Computed values

1. Ti5FeRu4 (P4/mmm): r2SCAN elastic stiffness C11 422 GPa, elastic stiffness C12 107 GPa, elastic stiffness C13 106 GPa, elastic stiffness C33 421 GPa, elastic stiffness C44 86.3 GPa, elastic stiffness C66 89.0 GPa
2. Ba3SrN2FBr (Pm): PBEsol theoretical VBM–CBM gap 1.1 eV
3. ordered GaAs0.8Sb0.2 (I-4m2): GFN1-xTB (tight binding) minimum optical phonon frequency ω_min at the Γ point (imaginary modes negative) 31.88 cm^-1
4. KIr4O8 (I4/m): r2SCAN net spin moment with SOC 1.48 μB per formula unit
5. ordered AgInS1.5Se0.5 (C2): HSE06 theoretical smallest valence-to-conduction band gap at the same k-point 1.379 eV
6. bismuth orthotantalate (BiTaO4) (Cm): r2SCAN m*_DOS (electrons) 1.6 m₀, effective DOS N_c (T = 300 K) 5.1e+19 per cm³, energy separation to the next conduction band 0.00 eV, valence-band hole effective mass 2.0 m₀, hole DOS mass m_dh 3.1 m₀, effective density of states in the valence band at 300 K 1.4e+20 per cm³
7. hexagonal YSi2 (10-10) contact to monoclinic Gd3BiO3 (100): r²SCAN+rVV10 with HSE06 band edges (remark: this method failed a lab check: a barrier's change between two metals on one substrate; 4f levels left out) electron barrier height 0.88 eV, hole barrier height -0.26 eV
8. Ag3Zn4F12 (Im-3): r2SCAN silver 4d density of states at the Fermi energy per eV per silver atom 3.39, zinc 3d density of states at the Fermi energy per eV per zinc atom 0.032, fluorine 2p density of states at the Fermi energy per eV per fluorine atom 0.34
9. Mn3TiO8 (Pm): HSE06, on the structure from r²SCAN+U high-frequency dielectric constant ε_∞ 6.61
10. TiSi2O6 (C2/c): r2SCAN wavenumber ν̃ of the most intense IR line 821 cm^-1, integrated IR intensity (strongest peak) 2101 km/mol, sum of IR intensities 10515 km/mol, highest polar LO phonon frequency 1198 cm^-1
11. Zr5Mn4Ni (P4/mmm): r2SCAN 4d-projected electron count per Zr site in the occupied bands 3.3, DOS-weighted average of E − E_F over occupied Zr 4d states -1.79 eV, 3d-projected electron count per Mn site in the occupied bands 5.6, DOS-weighted average of E − E_F over occupied Mn 3d states -2.60 eV, 3d-projected electron count per Ni site in the occupied bands 8.8, DOS-weighted average of E − E_F over occupied Ni 3d states -2.23 eV
12. ScZrTc4 (P6_3mc): r2SCAN mean atomic volume 17 Å^3/atom
13. CsCrP2O2Se4S (C2): HSE06 theoretical VBM–CBM gap 0.9 eV
14. TiZn6Al (Cmmm): r2SCAN mean atomic volume 15 Å^3/atom
15. VIrSi (P-6m2): r2SCAN V spin moment magnitude (with SOC) 1.35 Bohr magnetons
16. ordered Ba0.25Sr0.75CuSb (C2/m): r2SCAN ΔE_f -0.8 eV per atom